DFT results

crystal & space group & case & functional & result \\
\hline
Cr$_4$Ni$_{15}$Ga & P4/mmm, #123 & - & r²SCAN & magnetisation 0.42 T; spin polarisation at Fermi level 89 % \\
Ca$_2$CrN$_3$ & P-1, #2 & valence-band holes & HSE06 + spin-orbit coupling & Seebeck coefficient at 600 K (doping 1e+18 per cm³) 757 μV/K; Seebeck coefficient at 600 K (doping 1e+19 per cm³) 559 μV/K; Seebeck coefficient at 600 K (doping 1e+20 per cm³) 361 μV/K; Seebeck coefficient at 600 K (doping 1e+21 per cm³) 166 μV/K \\
Sr$_2$AgAu$_4$Sn$_3$ & P-4m2, #115 & - & r²SCAN & volume 24.6 Å³/atom \\
AlB$_2$N$_2$P & P3m1, #156 & external pressure of 2 GPa & HSE06 & lattice constant a 2.954 Å; lattice constant c 14.76 Å; density 3.205 g/cm³; mean distance to the nearest neighbour 1.699 Å; shortest distance from B to its first shell of neighbours 1.517 Å; longest distance from B to its first shell of neighbours 1.958 Å \\